Calculated properties

Q: What does r2SCAN+DMFT at 600 K, paramagnetic give for 3C-barium ruthenium trioxide (double counting: following, kelvin: 600)?
A: The paramagnet's gap by DMFT is 0.0 eV, the paramagnet's largest lasting local moment along one axis by DMFT is 0.99 μB and the largest instantaneous local moment along one axis by DMFT is 1.75 μB.

Q: What does r2SCAN meta-GGA give for intermetallic Pd₂In₂Bi (P4/mbm, no. 127)?
A: The elastic constant (C11) is 135 GPa, the elastic constant (C12) is 95.8 GPa, the elastic constant (C13) is 76.3 GPa, the elastic constant (C33) is 141 GPa, the elastic constant (C44) is 32.1 GPa and the elastic constant (C66) is 20.7 GPa.

Q: What does r2SCAN0 give for carbon diselenide (Cmce, no. 64)?
A: The calculated smallest direct gap is 3.645 eV.

Task: estimate the r2SCAN meta-GGA result for Ni4Au2Si7 (C2/m).
Answer: bulk modulus 167 GPa

Q: What does r2SCAN with HSE06 band edges give for a Mo interstitial (Moᵢ) in La₆MoO₁₂ (lanthanum molybdenum oxide) (R-3, no. 148) (remark: further charges may be stable)?
A: The zero phonon line (electron capture at charge +6) is 1.92 eV, the relaxation energy (electron capture at charge +6) is 1.09 eV, the classical barrier to nonradiative capture (electron capture at charge +6) is 0.16 eV and the emission peak if radiative (electron capture at charge +6) is 0.83 eV.

Task: estimate the r2SCAN meta-GGA result for intermetallic Ir₂Rh₄Al₃Ga₃ (Pmmm, no. 47) (+0.8% uniaxial strain along [100]) (remark: doubtful: the average over energy may be far from the value at the Fermi level itself, and can even change the other way).
Answer: density of states within about 0.4 eV of the Fermi level 0.337 states/eV per atom

Task: estimate the r2SCAN+U shifted to the HSE06 gap result for Ba₂MgMo₄(P₂O₇)₄ (P1, no. 1).
Answer: onset of direct absorption at 1 per μm 2.93 eV, calculated onset above band gap 0.16 eV, onset of direct absorption at 10 per μm 5.64 eV, direct absorption at 589 nm 0.00 per μm and efficiency of an ideal solar cell 0.5 μm thick by direct absorption 3.0 %

Q: What does r2SCAN meta-GGA give for intermetallic NaAuIn₂ (Cmcm, no. 63)?
A: The formation energy is -0.38 eV/atom.

Q: What does r2SCAN meta-GGA give for Ra3Sc2AmO9 (P-3m1)?
A: The mean Bader basin volume (Ra) is 25.1 Å³, the mean Bader basin volume (Sc) is 8.6 Å³, the mean Bader basin volume (Am) is 13.2 Å³ and the mean Bader basin volume (O) is 13.8 Å³.

Q: What does r2SCAN meta-GGA give for La₂MnRh₄As₃ (lanthanum manganese rhodium arsenide) (P-4m2, no. 115)?
A: The density is 8.73 g/cm³.

Q: What does DFT (PBEsol) give for intermetallic AuCu₂Zn (Pmm2, no. 25)?
A: The lowest optical phonon at the zone centre (negative if imaginary) is 91.10 cm⁻¹.

Q: What does r2SCAN meta-GGA give for Hf₂₇Zr₂₆TaN₅₄ (hafnium zirconium tantalum nitride) (P-1, no. 2)?
A: The density is 10.59 g/cm³, the energy above competing phases is 55 meV/atom, the cohesive energy is 7.33 eV/atom and the states at Fermi level is 0.31 per eV per atom.

Task: estimate the r2SCAN meta-GGA result for CsInF₂Cl₂ (P4/mmm, no. 123).
Answer: formation energy -2.35 eV/atom

Q: What does r2SCAN+rVV10 with HSE06 band edges give for La on Hg's site in HgCd2S3 (Cmc21) (in the growth that favours it most)?
A: The formation energy with Fermi level at valence band top (charge +1) is 0.03 eV, the formation energy with Fermi level at valence band top (charge 0) is 1.63 eV and the formation energy with Fermi level at valence band top (charge -1) is 4.03 eV.

Q: What does r2SCAN+rVV10 give for Y₈SbP₃Te₄ (R-3m, no. 166)?
A: The volume is 26.6 Å³/atom.

Task: estimate the r2SCAN meta-GGA result for FeB-type zirconium monogermanide.
Answer: resistivity at 300 K 27.0 μΩ cm
In experiments on ZrGe (Pnma), the resistivity is 61.8 μΩ cm (298 K).